Simulation summary

Cd5Be2S6Se (space group R3m, rhombohedral) by AK13 => electron effective mass m* 0.38 m_e
Ag2ZnSiS4 (space group Pc, monoclinic) by r²SCAN => single-crystal elastic constant C46 -0.7 GPa
Pb7SSe5Te (space group R3m, rhombohedral) by WC => calculated smallest valence-to-conduction band gap at the same k-point 0.356 eV
Sr2ZrAlO6 (space group Fm-3m, cubic) by GGA-PBEsol => lowest optical-branch frequency at the BZ center (negative for an imaginary mode) 42.00 cm^-1, electron-phonon coupling strength λ 0.153, electron mean free path at 300 K 6.615 nm
Co2SbAsS2 (space group P21, monoclinic), uniaxially strained by +2% along [001] by r²SCAN => lowest optical-branch frequency at the BZ center (negative for an imaginary mode) 127.3 cm^-1
Ba3CoSn2O9 (space group P-3m1) by r²SCAN+U => Ba 5p orbital occupancy per atom 5.9, centroid of the occupied Ba 5p PDOS (E_VBM = 0) -10.26 eV, Co 3d orbital occupancy per atom 6.6, centroid of the occupied Co 3d PDOS (E_VBM = 0) -5.80 eV, Sn 5s orbital occupancy per atom 0.6, centroid of the occupied Sn 5s PDOS (E_VBM = 0) -6.78 eV
Ca5Ag4Al (space group P4/mmm, tetragonal) by r²SCAN => single-crystal elastic constant C11 60.4 GPa, single-crystal elastic constant C12 29.9 GPa, single-crystal elastic constant C13 31.6 GPa, single-crystal elastic constant C33 56.8 GPa, single-crystal elastic constant C44 23.7 GPa, single-crystal elastic constant C66 26.2 GPa
ordered SnSe0.25S0.75 (space group Pm, monoclinic) by r²SCAN+rVV10 => mean Bader atomic volume of tin 23.1 Å³, mean Bader atomic volume of selenium 29.1 Å³, mean Bader atomic volume of sulfur 26.8 Å³